[r2SCAN+DMFT at 600 K] HfTaN [P4/nmm]: share of the density of states projected onto magnetic ions at the poorer gap edge in dynamical mean-field theory (0 if there is no gap or a wide band sets it) = 0.00 %
[r2SCAN+DMFT at 600 K with a fixed double counting] Sc3FeC4 [Immm], double counting: fixed, bands: r2scan, kelvin: 600: share of the density of states projected onto magnetic ions at the poorer gap edge in dynamical mean-field theory (0 if there is no gap or a wide band sets it) = 0.00 %
[r2SCAN+DMFT at 600 K with a fixed double counting] CrHfTe4 [P2/m]: share of the density of states projected onto magnetic ions at the poorer gap edge in dynamical mean-field theory (0 if there is no gap or a wide band sets it) = 0.00 %, DMFT lasting moment m averaged over the Cr sites = 3.17 μ_B
[PBEsol+DMFT at 600 K with a fixed double counting] PrMn2Si2 [I4/mmm] (remark: 4f levels left out; 4f moments left out): share of the density of states projected onto magnetic ions at the poorer gap edge in dynamical mean-field theory (0 if there is no gap or a wide band sets it) = 0.00 %, DMFT lasting moment m averaged over the Mn sites = 2.93 μ_B
[PBEsol+DMFT at 600 K with a fixed double counting] Fe5Pt [P-3m1], double counting: fixed, bands: pbesol, kelvin: 600: share of the density of states projected onto magnetic ions at the poorer gap edge in dynamical mean-field theory (0 if there is no gap or a wide band sets it) = 0.00 %, DMFT lasting moment m averaged over the Fe sites = 2.23 μ_B
[r2SCAN+DMFT at 600 K with J = 0.45 eV and a fixed double counting] Fe13Ge3 [Pm-3m], j: 0.45, double counting: fixed, bands: r2scan, kelvin: 600: share of the density of states projected onto magnetic ions at the poorer gap edge in dynamical mean-field theory (0 if there is no gap or a wide band sets it) = 0.00 %
[r2SCAN+DMFT at 600 K with a fixed double counting] SrPd2Ge2 [I4/mmm]: share of the density of states projected onto magnetic ions at the poorer gap edge in dynamical mean-field theory (0 if there is no gap or a wide band sets it) = 0.00 %
[r2SCAN+DMFT at 600 K with a fixed double counting] 1T-VS2, double counting: fixed, bands: r2scan, kelvin: 600: share of the density of states projected onto magnetic ions at the poorer gap edge in dynamical mean-field theory (0 if there is no gap or a wide band sets it) = 0.00 %